Simulation summary

genthelvite (Zn4Be3Si3O12S); DFT-r2SCAN; η of the EFG at Si 0.00; O-site Vzz -6.13 ×10²¹ V/m²; η of the EFG at O 0.59; absolute value of the nuclear quadrupole coupling constant of oxygen 3.80 MHz; O NQR frequency ν_NQR (highest line) 1.07 MHz; S-site Vzz 0.00 ×10²¹ V/m²
Au5Ag4 [I4/mmm], (100) surface, 8.6 Å film; DFT-HSE06; near-Fermi-level density of states (DOS, window half-width ≈ 0.2 eV) 0.253 states/eV per atom
C2H7AgN6O [P21/c]; r²SCAN+rVV10 shifted to the HSE06 gap; lowest photon energy with direct absorption coefficient α_dir ≥ 1 μm⁻¹ 4.52 eV; calculated offset of the absorption onset above the band gap 0.00 eV; lowest photon energy with direct absorption coefficient α_dir ≥ 10 μm⁻¹ 4.83 eV; direct optical absorption coefficient α at λ = 589 nm 0.00 per μm; η_max of an ideal 0.5 μm thick solar cell (direct transitions only) 0.0 %
CaMg3In2 [C2/m]; DFT-r2SCAN; volume-normalized absorption cross section of a small nanosphere in water (400–700 nm) 12 μm²/μm³; volume-normalized absorption cross section of a small nanosphere in water (700–1350 nm) 3.4 μm²/μm³
SrGeOS [Pbcm]; DFT-r2SCAN; mass-specific isochoric heat capacity at 298 K 0.424 kJ/(kg K)
GeSi3 [P-4m2]; DFT-r2SCAN; bulk modulus 91 GPa
CdB2ZrS3O3 [P1]; DFT-PBEsol; GH 19.99 GPa; modulus of elasticity (Hill average) 49.91 GPa; Poisson's ratio (Hill) 0.248; longitudinal sound speed in the polycrystalline material 4.067 km/s; polycrystalline transverse sound velocity 2.353 km/s
C5H15Cl2NPW [P-1]; r²SCAN+rVV10; energy above the hull (EAH) 82 meV/atom; cohesive energy (E_coh) 4.04 eV per atom; ρ 2.35 g/cm³; formation energy with SOC -0.317 eV per atom